Computed values

VNb3 (Fm-3m) / TPSS / cell volume (16 atoms) 268.1 Å³
hexagonal SrCu3Ag2 (P6/mmm) / SevenNet-0 (machine-learned potential) / volume of the conventional unit cell (6 atoms) 112.6 Å³ / volume per atom 18.76 Å³